First-principles data

With optB88-vdW, we obtain for wurtzite GaP (P63mc) an energy relative to zinc blende of 12.05 meV/atom.